Computed values

compound  symmetry  theory  result
monoclinic FrEuPS4  P21/m  r²SCAN+rVV10  hole mass along the b-axis 25 m0
CsThS3  C2/m  r²SCAN+SOC  spin splitting ΔE_VB 0.00 meV; k-linear spin-splitting coefficient of the valence band 0.00 eV Å; SOC-induced conduction-band spin splitting 0.00 meV; conduction-band spin-splitting coefficient α 0.00 eV Å
trigonal BaB12H12  P31c  r2SCAN  max. phonon frequency 2594 cm⁻¹; average phonon frequency 1014 cm⁻¹; Θ_D from the first moment of the phonon DOS 1945 K; maximum phonon gap width Δω_max 1438 cm⁻¹; zero-point energy 188.5 meV per atom; specific heat at constant volume at 298 K 0.789 J/(g K)
tetragonal Mn2ZrF8  I-4  r²SCAN+U  electron band mass 36.00 m0